Calculated properties

V5Fe2Ru [Cmmm, #65]; r²SCAN (remark: doubtful: the cells may be in different spin or electronic states, so their differences needn't come from the stated change); Fe–neighbour distance averaged over the 8 closest atoms 2.555 angstrom
SrGa2Te2Se2 [Cccm, #66]; HSEsol; net magnetization 0.00 Bohr magnetons per atom
Ca3(BO3)P [P63/mmc, #194]; HSE; calculated minimum direct energy gap 3.30 eV; calculated band-gap energy (incl. SOC) 3.30 eV
HfMo3N4 [I4/mmm], on the lattice of HfTi3N4; r2SCAN+D3(BJ); electronic density of states near the Fermi level (within about 0.2 eV) 0.592 states/eV per atom
Ba2AgIn [P21/m, #11]; r²SCAN; density of states at the Fermi energy 0.25 per eV per atom
FeNi2 [Cm]; r²SCAN; density of states at the Fermi energy 0.79 per eV per atom
GdCuO3 [R-3c, #167]; r²SCAN; mean Gd spin magnetic moment including the spin polarization it induces 6.99 Bohr magnetons; mean Cu spin magnetic moment including the spin polarization it induces 1.07 Bohr magnetons
NaYTe4O10 [P42/nbc]; HSE; calculated minimum direct energy gap 4.50 eV; calculated band-gap energy (incl. SOC) 4.46 eV; calculated direct gap Eg,dir with spin-orbit coupling included 4.46 eV